{"formula": "TaCo2B3", "sg": "Pnma", "xc": "r2SCAN", "formation enthalpy [eV atom⁻¹]": -0.50}
{"formula": "PdPt3Fe4", "sg": "#12", "xc": "EAM (force field)", "G_VRH [GPa]": 57.73, "aggregate Young's modulus Y (VRH) [GPa]": 158.4, "Voigt-Reuss-Hill Poisson ratio ν_VRH": 0.372, "longitudinal wave velocity of the polycrystalline aggregate [km/s]": 4.387, "transverse acoustic velocity vT in polycrystalline form [km/s]": 1.981, "ΘD (elastic) [K]": 283.5}
{"formula": "TiScP2", "sg": "#166", "xc": "r2SCAN", "density of electronic states g(E) within roughly 0.2 eV on either side of the Fermi level [states/eV per atom]": 0.512, "mean magnitude of the group velocity on the Fermi surface [10⁵ m/s]": 4.386}
{"formula": "Ti3NiAl2N", "sg": "Fd-3m", "case": "(110) surface, no spin", "xc": "r2SCAN", "surface energy σ [J/m²]": 2.42}
{"formula": "BaPd4Zn8", "sg": "I4/mmm", "xc": "r2SCAN", "average atomic basin volume of barium from Bader analysis [Å3]": 23.4, "average atomic basin volume of palladium from Bader analysis [Å3]": 18.8, "average atomic basin volume of zinc from Bader analysis [Å3]": 14.8}
{"formula": "MnVB4", "sg": "#119", "xc": "r2SCAN", "principal EFG component Vzz at the V site [×10²¹ V/m²]": -1.14, "V quadrupolar asymmetry parameter ηQ": 0.78, "V quadrupolar coupling constant CQ (absolute value) [MHz]": 1.44, "highest-frequency V NQR line [MHz]": 0.288, "principal EFG component Vzz at the Mn site [×10²¹ V/m²]": -2.44, "Mn quadrupolar asymmetry parameter ηQ": 0.27}
{"formula": "Y2LiRbO4", "sg": "#63", "xc": "r2SCAN", "electron effective mass for density of states calculations [m_e]": 0.87, "NC (300 K) [cm^-3]": 2e+19, "CB1–CB2 separation [eV]": 0.17, "hole eff. mass [m_e]": 4.4, "mdh* [m_e]": 7.6, "effective DOS Nv (T = 300 K) [cm^-3]": 5.3e+20}
{"formula": "LaFI2", "case": "two-dimensional crystal, 2L, parallel orientation, I eclipsing I", "xc": "r²SCAN+D3(BJ)", "interlayer binding energy of the bilayer [J/m²]": 0.130}
{"formula": "Ru2YGeSi", "sg": "#107", "case": "(1 0 0) slab, d_slab = 6.2 Å", "xc": "r²SCAN+rVV10", "electron work function [eV]": 4.46}
{"formula": "CuBO2", "sg": "#122", "xc": "r2SCAN", "bulk modulus K [GPa]": 226}
{"formula": "Be2PN3", "sg": "#36", "xc": "r2SCAN", "largest ωLO among the polar modes [cm-1]": 1199}
{"formula": "PtK2C2", "sg": "#164", "xc": "r²SCAN+rVV10", "calculated density [g cm⁻³]": 4.26, "energy relative to the most stable decomposition products [meV atom⁻¹]": -35, "cohesive energy (E_coh) [eV atom⁻¹]": 4.82}